DFT results

With r²SCAN+rVV10, we obtain for MnCu2Rb2Te4 (space group C2/m, No. 12) a DOS at E_F of 0.32 per eV per atom.
With r²SCAN+rVV10, we obtain for SrAu2As4 (space group Fddd) a DOS at E_F of 0.025 per eV per atom.
With DFT (r2SCAN), we obtain for CuPt2Ni7 (space group P-1, No. 2) a DOS at E_F of 0.83 per eV per atom.
With r²SCAN+rVV10, we obtain for BiGaCa2As (space group P2_1/m, No. 11) a DOS at E_F of 0.41 per eV per atom.
With DFT (r2SCAN), we obtain for PtZn3 (space group Pmmn) a DOS at E_F of 0.27 per eV per atom.
With DFT (r2SCAN), we obtain for monoclinic V6C5 (space group C2/m) a DOS at E_F of 0.56 per eV per atom.
Calculations on hexagonal pentatitanium trisilicide with DFT (r2SCAN) yield a DOS at E_F of 0.49 per eV per atom.
With DFT (r2SCAN), we obtain for Al2Fe3Mn (space group Cmmm, No. 65) a DOS at E_F of 0.47 per eV per atom.
With DFT (r2SCAN), we obtain for Sc2Ni4GaGe3 (space group P-4m2) a DOS at E_F of 0.55 per eV per atom.
Calculations on Ni2S (space group C2/c, No. 15) with DFT (r2SCAN) yield a DOS at E_F of 0.60 per eV per atom.
Calculations on AgYSi (space group P-62m, No. 189) with DFT (r2SCAN) yield a DOS at E_F of 0.13 per eV per atom.
Calculations on SnTa2Ti (space group Cmcm, No. 63) with DFT (r2SCAN) yield a DOS at E_F of 0.92 per eV per atom.
With DFT (r2SCAN), we obtain for La2MgCo (space group P4/mmm) a DOS at E_F of 0.64 per eV per atom.
With DFT (r2SCAN), we obtain for AuAgCaSr (space group F-43m, No. 216) a DOS at E_F of 0.69 per eV per atom.
With DFT (r2SCAN), we obtain for HfRhAu2 (space group P4/nmm) a DOS at E_F of 0.45 per eV per atom.
With DFT (r2SCAN), we obtain for AgPd4La2Si3 (space group P-4m2, No. 115) a DOS at E_F of 0.52 per eV per atom.
Calculations on La3Y2Ir2 (space group C2/m) with DFT (r2SCAN) yield a DOS at E_F of 0.83 per eV per atom.
Calculations on Cm2Ni2Cu (space group Immm) with DFT (r2SCAN) yield a DOS at E_F of 0.52 per eV per atom.
With DFT (r2SCAN), we obtain for Co2Ti2Sc (space group I4/mmm, No. 139) a DOS at E_F of 0.58 per eV per atom.
Calculations on Ru3B (space group Cmcm, No. 63) with DFT (r2SCAN) yield a DOS at E_F of 0.78 per eV per atom.
With r²SCAN+rVV10, we obtain for YPo (space group Fm-3m, No. 225) a DOS at E_F of 0.67 per eV per atom.
With DFT (r2SCAN), we obtain for Bi4Pd15Ca (space group P4/mmm, No. 123) a DOS at E_F of 0.43 per eV per atom.
Calculations on Mn8TaHf3 (space group P1, No. 1) with DFT (r2SCAN) yield a DOS at E_F of 0.70 per eV per atom.
Calculations on Ni12Pr2As7 (space group P-6, No. 174) with DFT (r2SCAN) yield a DOS at E_F of 0.46 per eV per atom.
Calculations on FeRh5Al6 (space group Immm) with DFT (r2SCAN) yield a DOS at E_F of 0.18 per eV per atom.
Calculations on TbRh2B2C (space group I4/mmm) with DFT (r2SCAN) yield a DOS at E_F of 0.33 per eV per atom.
Calculations on IrFePuU (space group F-43m, No. 216) with DFT (r2SCAN) yield a DOS at E_F of 0.86 per eV per atom.
With DFT (r2SCAN), we obtain for Al3Hf5 (space group P6_3/mcm, No. 193) a DOS at E_F of 0.80 per eV per atom.
Calculations on SnCu6Ge (space group P-6m2, No. 187) with DFT (r2SCAN) yield a DOS at E_F of 0.25 per eV per atom.
Calculations on NbMnCo4 (space group F-43m) with DFT (r2SCAN) yield a DOS at E_F of 0.86 per eV per atom.
Calculations on Al15Mg2Ca2 (space group R-3m, No. 166) with DFT (r2SCAN) yield a DOS at E_F of 0.35 per eV per atom.
Calculations on AlGa (space group P-1, No. 2) with DFT (r2SCAN) yield a DOS at E_F of 0.37 per eV per atom.